First-principles data

r²SCAN+rVV10 predicts that the (001) surface of CsNa2F3 in Immm has an E_vac − E_CBM (semilocal DFT) of -0.12 eV and a surface ionization energy (IE) calculated with a semilocal XC functional of 6.40 eV.
DFT-r2SCAN gives the (0001) surface of Ho6WO12 in R-3 (remark: 4f levels left out) an E_vac − E_CBM (semilocal DFT) of 3.01 eV and a surface ionization energy (IE) calculated with a semilocal XC functional of 6.39 eV.